First-principles data

At the DFT (r2SCAN) level, monoclinic Li12Hg5CdSi6O24 in Pm shows a volume of the conventional unit cell of 533.8 Å³ and a number of formula units Z of 1.

At the DFT (PBEsol) level, B1 yttrium mononitride shows a volume of the conventional unit cell (Z = 4) of 114.5 Å³.

According to hybrid DFT (HSE06), trigonal Be2HgZnSe4 in P3m1 has a volume of the conventional unit cell of 171.1 Å³ and a number of formula units Z of 1.

At the HSE06+D3 level, MoBr3 in Pmmn shows a volume of the conventional unit cell of 444.0 Å³ and a number of atoms in the cell of 16.

According to DFT (r2SCAN), tetragonal YZnPb2 in P4/nmm has a volume of the conventional unit cell (8 atoms) of 199.5 Å³.

At the SevenNet-l3i5 (machine-learned potential) level, hexagonal Pd6InBBi in P-6 shows a volume of the conventional unit cell of 145.0 Å³ and a number of formula units Z of 1.

According to DFT (r2SCAN), monoclinic Fe2Ni8Ge in C2/m has a volume of the conventional unit cell (22 atoms) of 241.8 Å³.

According to DFT (r2SCAN), rhombohedral W4Cr9 in R-3m has a volume of the conventional unit cell (hexagonal axes, 39 atoms) of 501.6 Å³.

At the DFT (r2SCAN) level, monoclinic Ba5B3O9F in Cm shows a volume of the conventional unit cell of 625.8 Å³ and a number of atoms in the cell of 36.

At the EAM (force field) level, tetragonal Fe (elemental iron) in I4/mmm (remark: doubtful) shows a volume of the conventional unit cell (2 atoms) of 23.89 Å³ and a volume per atom of 11.94 Å³.

According to BEEF-vdW, calcite CaCO3 in R-3c has a volume of the conventional unit cell (hexagonal axes, 30 atoms) of 386.1 Å³.

At the r2SCAN+rVV10 level, rhombohedral WReTe4 in R3m shows a volume of the conventional unit cell (hexagonal axes) of 470.8 Å³, a number of atoms in the cell of 18 and a volume per atom of 26.15 Å³.

According to hybrid DFT (HSE06), rhombohedral NaCaAlTeO6 in R3 has a volume of the conventional unit cell (hexagonal axes, 30 atoms) of 318.9 Å³ and a volume per atom of 10.63 Å³.

According to PET-MAD-S 1.6 (machine-learned potential), AlGaTe2 in P4/mmm has a volume of the conventional unit cell of 99.18 Å³, a number of formula units Z of 1 and a volume per atom of 24.80 Å³.

At the HSEsol level, cubic YbNi4Zn in F-43m (remark: doubtful) shows a volume of the conventional unit cell of 315.3 Å³, a number of atoms in the cell of 24 and a volume per atom of 13.14 Å³.

According to hybrid DFT (HSE06), Zr2CuZn in P4/mmm has a volume of the conventional unit cell (Z = 1) of 71.92 Å³ and a volume per atom of 17.98 Å³.